[MACE-MPA-0 (machine-learned potential)] Ti3VCN (Amm2): lowest Γ-point phonon frequency excluding acoustic modes (imaginary reported as negative) = 88.02 1/cm